Computed values

| Crystal | Symmetry | Case | Method | Result |
|---|---|---|---|---|
| Ca2Ag3AuAl4 | P-4m2 | - | r2SCAN | bulk modulus K 73 GPa |
| C11b Cr2Al | I4/mmm | +0.8% biaxial strain in the (110) plane | HISS | minimum optical phonon frequency ω_min at the Γ point (imaginary modes negative) 267.5 cm^-1 |
| Zr2Ir | I4/mcm, tetragonal | +3% shear deformation between [100] and [001] | PET-OMat-S (machine-learned potential) | minimum optical phonon frequency ω_min at the Γ point (imaginary modes negative) 90.05 cm^-1 |
| dibismuth triselenide | C2/m, monoclinic | H_i center, Δμ at the growth limit of lowest defect ΔHf | r2SCAN+rVV10 with HSE06 band edges | formation energy with the Fermi level at midgap 0.82 eV |